{"formula": "BaBi2Co2O8", "sg": "R-3, No. 148", "xc": "r2SCAN+U", "magnetic moment [μB/formula unit]": 0.00}
{"formula": "Rb3KCr2F12", "sg": "P-4m2, No. 115", "xc": "r²SCAN", "remark": "another spin order may be lower", "total spin moment [μB per formula unit]": 4.01}
{"formula": "LiGeSeS", "sg": "P-1", "xc": "r2SCAN+D4", "magnetic moment per formula unit [μB]": 0.00}
{"formula": "CaMgAg2", "sg": "Fm-3m, No. 225", "xc": "r²SCAN", "net moment [μB/formula unit]": 0.00}
{"formula": "Ru4BeSi3", "sg": "I4/mmm", "xc": "r²SCAN", "total magnetic moment [μB/formula unit]": 0.00}
{"formula": "Li3MoF6", "sg": "P-3c1, No. 165", "xc": "r2SCAN+U", "remark": "the magnetic order is undecided", "total magnetic moment [μB/formula unit]": 0.00}
{"formula": "2H-VS2", "sg": "P63/mmc", "xc": "r2SCAN+D3(BJ)", "remark": "other calculations of this phase find no net moment", "net magnetic moment per formula unit [μB]": 0.97}
{"formula": "YNiSb", "sg": "F-43m", "xc": "r2SCAN+rVV10", "magnetic moment [μB per formula unit]": 0.00}
{"formula": "CoAg3Au3In5", "sg": "P3m1, No. 156", "xc": "AM05", "remark": "another spin order may be lower", "net moment per formula unit [μB]": 1.61}
{"formula": "AgNbSiS4", "sg": "Amm2, No. 38", "xc": "r2SCAN+rVV10", "magnetic moment [μB/formula unit]": 0.00}
{"formula": "HfBe2", "sg": "P6/mmm, No. 191", "xc": "r2SCAN+rVV10", "magnetic moment [μB/formula unit]": 0.00}
{"formula": "NiAl7Ru8O32", "sg": "P-1, No. 2", "xc": "r²SCAN", "net moment per formula unit [μB]": 0.00}
{"formula": "Y2OBr2", "sg": "C2/m, No. 12", "xc": "r2SCAN+rVV10", "remark": "the magnetic order is undecided", "magnetic moment per formula unit [μB]": 1.02}
{"formula": "RbGaH2", "sg": "Cmcm, No. 63", "xc": "r²SCAN", "total magnetic moment [μB/formula unit]": 0.00}
{"formula": "NbCoNiSi2", "sg": "I-4m2", "xc": "GGA-PBEsol", "net magnetic moment per formula unit [μB]": 0.29}
{"formula": "Na3NdBi", "sg": "P4/nmm, No. 129", "xc": "BEEF-vdW", "remark": "4f moments left out", "magnetic moment [μB per formula unit]": 0.00}
{"formula": "Sr3Y8PdF32", "sg": "Cm, No. 8", "xc": "r²SCAN", "net moment [μB per formula unit]": 0.00}
{"formula": "D022 VPd3", "sg": "I4/mmm, No. 139", "xc": "AM05+SOC", "magnetic moment per formula unit [μB]": 0.42}
{"formula": "Hf2Ni2Ir4B", "sg": "I4/mmm, No. 139", "xc": "r²SCAN", "net moment [μB/formula unit]": 0.00}
{"formula": "Co3Ir2Si5", "sg": "P4/mmm, No. 123", "xc": "r2SCAN+rVV10", "remark": "another spin order may be lower", "magnetic moment [μB/formula unit]": 2.46}
{"formula": "SrTe3O8", "sg": "P42/m", "xc": "r²SCAN", "total spin moment [μB/formula unit]": 0.00}
{"formula": "Ca2CoAu3", "sg": "C2/m, No. 12", "xc": "HISS", "net moment [μB/formula unit]": 0.00}
{"formula": "CoNi2Pd", "sg": "P4/mmm, No. 123", "xc": "r²SCAN", "magnetic moment per formula unit [μB]": 3.93}
{"formula": "Nd5AsS5", "sg": "C2/m, No. 12", "xc": "r²SCAN", "remark": "4f moments left out", "net moment [μB per formula unit]": 0.00}
{"formula": "LaNi4Al", "sg": "Cmmm, No. 65", "xc": "r²SCAN", "magnetic moment per formula unit [μB]": 0.00}
{"formula": "MgAu9", "sg": "P-3m1, No. 164", "xc": "r²SCAN", "total magnetic moment [μB/formula unit]": 0.00}
{"formula": "cubic rubidium hexaiodotellurate(IV)", "xc": "r²SCAN", "magnetic moment [μB/formula unit]": 0.00}
{"formula": "CsCl-type ZrZn", "xc": "r2SCAN+rVV10", "total spin moment [μB/formula unit]": 0.00}
{"formula": "Mg2VMoO6", "sg": "P21/c", "xc": "r²SCAN", "net moment [μB per formula unit]": 0.00}
{"formula": "CrO3", "sg": "Ama2", "xc": "r2SCAN+U+rVV10", "total spin moment [μB per formula unit]": 0.00}
{"formula": "SmMg4Tl5", "sg": "P4/m, No. 83", "xc": "r²SCAN", "remark": "4f moments left out", "net moment [μB per formula unit]": 0.00}
{"formula": "In2CdMnCl6", "sg": "R3, No. 146", "xc": "GGA-PBE", "remark": "another spin order may be lower", "total magnetic moment [μB/formula unit]": 5.0}